First-principles data

r2SCAN gives cubic Ni2BeSi in No. 225 a net moment of 0.00 μB/atom.
r2SCAN predicts that tetragonal BaIn2Al2 in No. 139 has a states at the Fermi level per eV per atom of its element (Ba 5d) of 0.16, a states at the Fermi level per eV per atom of its element (In 5s) of 0.064, a states at the Fermi level per eV per atom of its element (In 5p) of 0.14 and a states at the Fermi level per eV per atom of its element (Al 3p) of 0.18.
r2SCAN with HSE06 band edges predicts that Zr2Ga on InGaP2(001) (remark: this method failed its lab check) has an electron barrier of 0.72 eV and a hole barrier of 1.01 eV.
r2SCAN+rVV10 gives rhombohedral TlAgB2Cl8 in No. 148 a distance to the next valence band of 0.04 eV.
r2SCAN gives triclinic Na3Ga(PO4)2 in No. 2 an electrons per atom (filled shells, Ga 4s) of 0.5, a band centre from the valence band top (filled shells, Ga 4s) of -7.13 eV, an electrons per atom (filled shells, Ga 4p) of 0.8, a band centre from the valence band top (filled shells, Ga 4p) of -4.96 eV, an electrons per atom (filled shells, P 3p) of 1.1 and a band centre from the valence band top (filled shells, P 3p) of -4.71 eV.
r2SCAN predicts that Zr hopping between interstitial positions in monoclinic aluminum oxide in No. 12 (θ-phase, +4 charge state) (remark: r2SCAN's barrier changed by +0.51 eV from the smaller supercell to the larger, so it may not be converged in the cell's size; In r2SCAN a form with the displaced host atom further from the guest, or the host further rearranged, lies up to 0.3 eV below the lowest compact form) has a migration barrier (along [0 1 0]) of 1.82 eV, a upper bound on the migration barrier (within the (1 0 0) plane) of 2.85 eV and a upper bound on the migration barrier (in all three dimensions) of 3.04 eV.
HSE06 predicts that monoclinic Ge2Te3 in No. 15 has a calculated least direct gap of 0.96 eV and a calculated band gap with spin-orbit coupling of 0.70 eV.
r2SCAN predicts that trigonal Ca2MgNiGa6 in No. 164 has an absorption of a small sphere in water (400 to 700 nm) of 14 μm²/μm³ and an absorption of a small sphere in water (700 to 1350 nm) of 5.2 μm²/μm³.
r2SCAN+U gives monoclinic manganese metagermanate in No. 15 an energy above hull of 0.0 meV/atom and a density of 4.89 g/cm³. As measured, MnGeO3 (orthopyroxene, Pbca) has a density of 4.777 g/cm³ (calculated from lattice constants, X-ray diffraction).
r2SCAN predicts that monoclinic Zn2Cd3SeS4 in No. 8 has a static permittivity of 9.2.
r2SCAN+rVV10 gives Sc3Se4 in R-3m a states at the Fermi level of 0.29 per eV per atom.
r2SCAN+rVV10 predicts that amorphous Zn57Si30Ge13 oxide (remark: a learned potential made the glass) has a Cahill-Pohl minimum thermal conductivity at 300 K of 0.96 W/(m K), a Cahill-Pohl minimum thermal conductivity at high temperature of 1.1 W/(m K), a longitudinal speed of sound of 5.10 km/s and a transverse speed of sound of 2.71 km/s.
HSE06 gives tetragonal Zr4SiSn in No. 97 a calculated band gap of 0.00 eV.
PBEsol predicts that hexagonal CN in No. 186 has a volume of 6.2 Å³/atom.
r2SCAN predicts that orthorhombic Nb4CN3 in No. 35 has an energy of formation of -1.09 eV/atom.
r2SCAN+rVV10 predicts that Rb2Sc2ZrS6 in C2/m has an energy of formation of -2.01 eV/atom.